crystal & space group & method & remark & formation energy [eV/atom] \\
\hline
Ag$_{5}$F & Cmmm, #65 & DFT (r2SCAN) & - & -0.34 \\
CoV2S6 & C2/m & MACE-MPA-0 (machine-learned potential) & doubtful: it includes the strain energy of another functional's geometry & -0.61 \\
Zn(NH2)Cl & Pna21 & DFT (r2SCAN) & - & -0.73 \\
LaFe$_{4}$Sn$_{6}$ & I$\bar{4}$2m, #121 & DFT (r2SCAN) & - & -0.07 \\